Simulation summary

Cd₃Pr (Fm-3m) by SCAN (remark: not the ground state) → conventional cell volume 380.5 Å³, number of atoms in the cell 16
CNS₂Sc₄ (P2/m) by PET-OMat-S (machine-learned potential) → conventional cell volume (Z = 1) 118.9 Å³
Pb2ZnWO6 (I4/m) by HSE06 → conventional cell volume (20 atoms) 256.3 Å³
ScRuPd (Imma) by MACE-MPA-0 (machine-learned potential) → conventional cell volume (Z = 4) 205.7 Å³
CaMnSe₂ (I4₁/amd) by SevenNet-0 (machine-learned potential) → conventional cell volume 742.9 Å³, number of formula units Z 8
Al₃As₄Sb (P-43m) by PBEsol → conventional cell volume (8 atoms) 200.7 Å³, volume per atom 25.09 Å³
AlIn₂P₃ (C2/m) by PBEsol → conventional cell volume (Z = 2) 228.9 Å³
C₂GeSi₃ (Imm2) by PBEsol → conventional cell volume 156.4 Å³, number of atoms in the cell 12
GaGe₁₆O₅₆Y₁₅ (Cm) by r²SCAN → conventional cell volume 1938 Å³, number of atoms in the cell 176
CrO(OH) (R3m) by r2SCAN+rVV10 → conventional cell volume (hexagonal axes) 102.6 Å³, number of formula units Z 3
Ag₈Ga (I4/mmm) by PBEsol → conventional cell volume 297.7 Å³, number of formula units Z 2
AlGa₅P₄Sb₂ (Pmm2) by PBEsol → conventional cell volume 272.6 Å³, number of atoms in the cell 12
cubic perovskite strontium zirconate by r²SCAN → conventional cell volume 71.50 Å³, number of atoms in the cell 5, volume per atom 14.30 Å³
Cd₂PdPt₃Y₂ (Cm) by PBEsol → conventional cell volume (Z = 2) 312.4 Å³
Co₅CuPt₂ (P3m1) by PET-OMat-S (machine-learned potential) → conventional cell volume 99.91 Å³, number of atoms in the cell 8
KIrSe2 (R3m) by PBEsol → conventional cell volume (hexagonal axes) 271.1 Å³, number of formula units Z 3
In23C40F37 (P1) by r2SCAN+rVV10 → conventional cell volume (Z = 1) 1449 Å³
AsCd₂I (I-42d) by r²SCAN → conventional cell volume (Z = 4) 544.8 Å³
cadmium telluride by PET-OMat-S (machine-learned potential) → conventional cell volume (8 atoms) 291.0 Å³
HgRuP2 (R3m) by r²SCAN → conventional cell volume (hexagonal axes, Z = 3) 248.2 Å³, volume per atom 20.69 Å³
Cd₃S₃SeZn (P3m1) by PBEsol → conventional cell volume 192.2 Å³, number of atoms in the cell 8
GdO₂ (Fm-3m) by PBEsol → conventional cell volume 155.9 Å³, number of atoms in the cell 12
germanium carbide (P3m1) by GFN1-xTB (tight binding) → conventional cell volume 248.5 Å³, number of formula units Z 10
Pb3SeTe2 (I4/mmm) by MACE-MPA-0 (machine-learned potential) → conventional cell volume (Z = 2) 405.0 Å³